Q: What does r2SCAN give for Tl2MnGeTe4 (space group I-42m)?
A: The magnetic moment per atom is 0.00 Bohr magnetons per atom.

Q: What does PBE give for UNb5B4 (space group P4/m)?
A: The magnetic moment per atom is 0.00 Bohr magnetons per atom.

Q: What does r2SCAN give for Mn2FeO4 (space group C2/c)?
A: The magnetic moment per atom is 0.00 Bohr magnetons per atom.
Experimentally, Mn2FeO4 (spinel) has a saturation moment per atom of 0.221 μB.

Task: estimate the PBEsol result for Rh3CuSn2 (space group Cmmm).
Answer: magnetic moment per atom 0.00 Bohr magnetons per atom

Q: What does r2SCAN give for Li2PbO2 (space group P2_1/m)?
A: The magnetic moment per atom is 0.00 Bohr magnetons per atom.

Q: What does r²SCAN+rVV10 give for Hg2O (space group Cmcm)?
A: The magnetic moment per atom is 0.00 Bohr magnetons per atom.

Task: estimate the r2SCAN result for KLa5Ti5O18 (space group R3).
Answer: magnetic moment per atom 0.00 Bohr magnetons per atom

Task: estimate the r2SCAN result for BaLa2ZnO5 (space group I4/mcm).
Answer: magnetic moment per atom 0.00 Bohr magnetons per atom

Task: estimate the r2SCAN result for CeFeCoGe2 (space group I-4m2).
Answer: magnetic moment per atom 0.00 Bohr magnetons per atom

Task: estimate the r2SCAN result for K2SiH6 (space group P6_3mc).
Answer: magnetic moment per atom 0.00 Bohr magnetons per atom

Q: What does r²SCAN+rVV10 give for LiBe2F5 (space group C2/c)?
A: The magnetic moment per atom is 0.00 Bohr magnetons per atom.

Q: What does r2SCAN give for SrBeC4 (space group R32)?
A: The magnetic moment per atom is 0.00 Bohr magnetons per atom.

Task: estimate the LDA result for YSbO4 (space group P2/c).
Answer: magnetic moment per atom 0.00 Bohr magnetons per atom

Task: estimate the r2SCAN result for K2PdH2 (space group Fdd2).
Answer: magnetic moment per atom 0.00 Bohr magnetons per atom

Q: What does HSE06 give for CaHfO3 (space group R3c)?
A: The magnetic moment per atom is 0.00 Bohr magnetons per atom.

Task: estimate the r²SCAN+rVV10 result for Ni2PdBr6 (space group P-3m1).
Answer: magnetic moment per atom 0.00 Bohr magnetons per atom

Q: What does r2SCAN give for Lu2Y2Ge3 (space group I2_13)?
A: The magnetic moment per atom is 0.00 Bohr magnetons per atom.

Q: What does PBEsol give for ScZrP (space group Pnma)?
A: The magnetic moment per atom is 0.00 Bohr magnetons per atom.

Q: What does r2SCAN give for MnPtAl2 (space group I4/mmm)?
A: The magnetic moment per atom is 0.00 Bohr magnetons per atom.

Task: estimate the r2SCAN result for HfCoH6 (space group C2/m).
Answer: magnetic moment per atom 0.00 Bohr magnetons per atom

Q: What does r²SCAN+rVV10 give for Na3TaTe4 (space group I-43m)?
A: The magnetic moment per atom is 0.00 Bohr magnetons per atom.

Q: What does r²SCAN+U give for MnWO4 (space group I4_1md)?
A: The magnetic moment per atom is 0.00 Bohr magnetons per atom.

Q: What does r2SCAN give for cubic double perovskite Ba2LuBiO6?
A: The magnetic moment per atom is 0.00 Bohr magnetons per atom.

Q: What does PBE give for CsMnMoCl6 (space group F-43m)?
A: The magnetic moment per atom is 0.00 Bohr magnetons per atom.